Calculated properties

formula, space group, case, method, remark, result
GeSi2C2Sn, "P63mc, No. 186", "neutral antisite Sn on the Ge sublattice, 36-site supercell, all Δμ = 0 relative to the elemental phases", r²SCAN, -, ΔE_f 1.66 eV
MgAsSe3, "R-3, No. 148", -, r2SCAN + spin-orbit coupling, -, valence-band spin splitting Δ_v 0.00 meV; VB spin-splitting coefficient α 0.00 eV Å; conduction-band spin splitting 0.00 meV; conduction band spin splitting parameter α_c 0.00 eV Å
Al4CoBaSi2, "P4/mmm, No. 123", -, r²SCAN, -, reflectivity for light of wavelength 450 nm 51 %; reflectivity for light of wavelength 550 nm 52 %; reflectivity for light of wavelength 633 nm 50 %; reflectivity for light of wavelength 650 nm 50 %
WSr2O5 (100) surface, "Pnma, No. 62", "outermost layer a half-occupied layer of O, subsurface Sr, from the bulk band edges", HSE06, -, VBM depth below vacuum 6.17 eV
Ni(BF4)F, C2/c, -, r2SCAN+U shifted to the HSE06 gap, -, "n (E ∥ b, λ = 589 nm) 1.41; refractive index n at 589 nm for polarisation normal to (100) 1.41; n (E ∥ c, λ = 589 nm) 1.44"
PmLa2Tl3S6, "C2/m, No. 12", -, r2SCAN+rVV10, -, volume 28.3 Å³ per atom
AgB2AsO6, C2/c, -, HSE06, -, calculated E_g^dir 3.45 eV; calculated band gap including spin-orbit coupling 3.39 eV
NbNaKOF5, "Pna21, No. 33", for T = 300 K, r²SCAN, -, phonon frequency below which 50% of the heat is carried for a grain size of 100 nm 39 cm^-1; phonon frequency below which 90% of the heat is carried for a grain size of 100 nm 128 cm^-1
Ni2HfScSb2, "I-42d, No. 122", -, r²SCAN, -, imaginary part of the interband dielectric function at 3 eV 15; imaginary part of the interband dielectric function at 5 eV 13
SnCuTb3S7, "P63, No. 173", antisite Sn on the Tb sublattice, r2SCAN with HSE06 band edges, 4f levels left out, (0/+1) donor level above the valence band 0.72 eV; donor ionization energy (0/+1) 1.84 eV; acceptor ionization energy (-1/0) 0.78 eV; (-1/0) acceptor level below the conduction band 1.79 eV
Rh2LaGe2, "I4/mmm, No. 139", -, r²SCAN, "metallic, and in good metals electrons carry most of the heat", "κ_el at 300 K from the Wiedemann–Franz relation 33 W m⁻¹ K⁻¹; Pugh's ratio B/G 1.80; v_l 4.99 km s⁻¹; S-wave velocity V_S 2.82 km s⁻¹; average speed of sound 3.14 km s⁻¹; Debye temperature θ_D 352 K; κ_L,min 0.84 W m⁻¹ K⁻¹"
HgMg2Se3, "Cc, No. 9", "temperature: 300, mass of: Mg, mass: 200.6", "Boltzmann equation in r2SCAN+rVV10, with Mg's mass set to 200.6", -, "orientation-averaged phonon thermal conductivity at 300 K from the Boltzmann transport equation using r²SCAN and a modified mass for one element 1.65 W m⁻¹ K⁻¹; largest principal value of the r2SCAN BTE lattice thermal conductivity tensor at 300 K with the mass of one element artificially altered 1.79 W m⁻¹ K⁻¹; r2SCAN BTE phonon thermal conductivity κ_ph in the direction of poorest heat conduction at 300 K, with one element assigned a different mass 1.52 W m⁻¹ K⁻¹; κ_L,max/κ_L,min at 300 K (r²SCAN, BTE, mass of one element modified) 1.18; orientationally averaged lattice thermal conductivity κ_l at 300 K with monoisotopic elements and mass substitution on one species (Peierls–Boltzmann equation, r2SCAN) 1.68 W m⁻¹ K⁻¹; average phonon linewidth-to-frequency ratio at 300 K from the r2SCAN Boltzmann transport equation with the mass of one element modified 2.01 %"
GaAgMgTe3, "Cm, No. 8", -, HSE06, -, lowest ω_opt(Γ) (< 0 if imaginary) 35.19 cm^-1
Sc2Ca7O10, "Cmcm, No. 63", -, "a search for hops corrected in HSE06 (with a learned potential, which alone relaxed some or all structures)", -, HSE06 diffusion barrier for interstitial copper along the most favourable path 1.62 eV
TlSbP2Se6, P21, "N on Se's site, site 2a at 0.15 0.41 0.52, in the growth that favours it most", r2SCAN+rVV10 with HSE06 band edges, further charges may be stable, E_form at the VBM (q = +1) 2.94 eV; E_form at the VBM (q = -1) 2.50 eV
Sn2AlZr5 (110) surface, "I4/mcm, No. 140", -, GGA-PBEsol, -, workfunction 4.32 eV